## rhombohedral Al₄B₆O₁₅ (R3), conduction electrons
r2SCAN+SOC results
Seebeck coefficient at 900 K (doping 1e+18 per cm³): -573 μV/K
Seebeck coefficient at 900 K (doping 1e+19 per cm³): -375 μV/K
Seebeck coefficient at 900 K (doping 1e+20 per cm³): -188 μV/K
Seebeck coefficient at 900 K (doping 1e+21 per cm³): -46 μV/K

## tetragonal Zr₃SnO₈ (I4̄2m), conduction electrons
HSE06+SOC results
Seebeck coefficient at 900 K (doping 1e+18 per cm³): -750 μV/K
Seebeck coefficient at 900 K (doping 1e+19 per cm³): -552 μV/K
Seebeck coefficient at 900 K (doping 1e+20 per cm³): -358 μV/K
Seebeck coefficient at 900 K (doping 1e+21 per cm³): -185 μV/K

## BaAgSb (P63/mmc), neutral Sb vacancy, Sb-rich
r2SCAN+rVV10 results
unrelaxed formation energy: 3.88 eV

## orthorhombic Sr₃Ga₄ (Immm), (013) slab, terminated by half a layer of Sr over Ga
r2SCAN results
work function: 3.12 eV

## Cs3KTl2H6 (P-3m1)
r2SCAN+rVV10 results
volume: 24.6 Å³/atom

## trigonal CaFeTeO₆ (P3̄1c)
r2SCAN+U shifted to the HSE06 gap results
calculated onset above band gap: 0.13 eV
onset of direct absorption at 10 per μm: 2.00 eV
direct absorption at 589 nm: 11 per μm
efficiency of an ideal solar cell 0.5 μm thick by direct absorption: 20.8 %

## orthorhombic MgZn₃O₄ (Pmc2₁), N_{O} (site 1 of 4), 6.25% N-doped
LDA results
net spin moment of the cell: 1 μB
largest spin moment on one atom: 0.700 μB

## tetragonal Nb₅Si₃ (I4/mcm)
r2SCAN results
colour CIELAB (L*): 78
colour CIELAB (a*): 1
colour CIELAB (b*): 2
colour CIELAB (C*): 2

## monoclinic Pb₂MgI₆ (C2/m)
r2SCAN+rVV10 results
energy above hull: 16 meV/atom
cohesive energy: 2.74 eV/atom
density: 5.52 g/cm³
formation energy with spin-orbit coupling: -0.815 eV/atom

## rhombohedral Li₂InNpO₆ (R3)
r2SCAN results
electrons per atom (filled shells, In 5s): 0.6
band centre from the valence band top (filled shells, In 5s): -5.27 eV
electrons per atom (filled shells, In 5p): 0.7
band centre from the valence band top (filled shells, In 5p): -3.44 eV
electrons per atom (filled shells, Np 6d): 1.7
band centre from the valence band top (filled shells, Np 6d): -3.40 eV

## triclinic Sr₂FeTeO₆ (P1̄)
r2SCAN+U results
electron density of states mass: 0.43 m_e
effective density of conduction states at 300 K: 7.1e+18 per cm³
distance to the next conduction band of its spin: 1.16 eV
hole mass: 5.7 m_e
hole density of states mass: 5.2 m_e
effective density of valence states at 300 K: 2.9e+20 per cm³

## tetragonal YCu₂Si₂ (I4/mmm)
r2SCAN results
shear modulus: 79.6 GPa
Young's modulus: 197 GPa
Poisson ratio: 0.24
density: 5.80 g/cm³
hydrostatic bulk modulus: 125 GPa
universal anisotropy index: 0.17

## Y6MnSi2S14 (P3)
r2SCAN results
rms displacement along one axis at 298 K (Y): 0.088 Å
rms displacement along one axis at 298 K (Mn): 0.099 Å
rms displacement along one axis at 298 K (Si): 0.079 Å
rms displacement along one axis at 298 K (S): 0.087 Å

## Au2InBi (Pmmn)
r2SCAN results
interband ε2 (3 eV): 8.2
interband ε2 (5 eV): 4.6

## triclinic K₃H₂GeNO₃ (P1̄), In_{Ge}, sublattice concentration 1/4
r2SCAN results
net spin moment of the cell: 1 μB
largest spin moment on one atom: 0.503 μB

## Na2Ga2GeO6 (C2/m), Si on Ga's site
r2SCAN with HSE06 band edges results
remark: further charges may be stable
unpaired electrons (charge +1): 0.00
unpaired electrons (charge 0): 1

## Li4TaNb3O12 (R3), Nb on Ta's site
r2SCAN with HSE06 band edges results
remark: further charges may be stable
unpaired electrons (charge +4): 0.00
unpaired electrons (charge +3): 1
unpaired electrons (charge 0): 0.00

## TlPuSe4 (P4/nbm)
r2SCAN+rVV10 shifted to the HSE06 gap results
refractive index at 589 nm (across c): 3.16
refractive index at 589 nm (along c): 2.80

## hexagonal Gd₃OsAl₃Ge₂ (P6̄2m)
r2SCAN results
states at the Fermi level per eV per atom of its element (Gd 5d): 0.23
states at the Fermi level per eV per atom of its element (Gd 4f): 0.017
states at the Fermi level per eV per atom of its element (Os 5d): 0.32
states at the Fermi level per eV per atom of its element (Al 3p): 0.17
states at the Fermi level per eV per atom of its element (Ge 4s): 0.002
states at the Fermi level per eV per atom of its element (Ge 4p): 0.11

## tetragonal SrBiS₂F (P4/nmm), V_{Bi}, in the growth limit that most favours this defect
r2SCAN+rVV10 with HSE06 band edges results
remark: By its imaginary polar vibration the perfect crystal would distort at 0 K, and these numbers are for the undistorted form
formation energy with Fermi level in mid gap: 1.09 eV

## NaTl2MoF6 (Fm-3m)
r2SCAN+U results
field gradient Vzz (Na): 0.00 ×10²¹ V/m²
field gradient Vzz (Tl): 0.00 ×10²¹ V/m²
field gradient Vzz (Mo): 0.00 ×10²¹ V/m²
field gradient Vzz (F): 6.19 ×10²¹ V/m²
field gradient's asymmetry (F): 0.00

## orthorhombic CaPdGa₂Ge (Imm2)
r2SCAN results
resistivity times mean free path along worst axis: 17.6 ×10⁻¹⁶ Ω m²

## trigonal Ni₂AgIn (P3̄m1)
PET-OMat-S (machine-learned potential) results
volume: 16.9 Å³/atom

## triclinic C₆H₈F₅NS (P1̄)
r2SCAN+rVV10 results
elastic constant (C45): 0.7 GPa
elastic constant (C46): -1.0 GPa
elastic constant (C56): -3.3 GPa